DFT results

Calculations on ThNF (R$\bar{3}$m, rhombohedral) (for T = 300 K) with DFT (r2SCAN) yield a lattice thermal conductivity of 8.4 W/(m K), an isotopically pure lattice thermal conductivity of 8.5 W/(m K), a lattice thermal conductivity in 100 nm grains of 5.3 W/(m K), a lattice thermal diffusivity of 3.8 mm²/s, an isochoric heat capacity of 2.21 MJ/(m³ K) and a heat capacity weighted anharmonic linewidth percent of frequency of 1.6.